DFT results

compound	symmetry	functional	unit-cell volume [Å³]	number of atoms in the cell
La2Ni2SiAs	P-6m2	vdW-DF3-opt2	122.3	6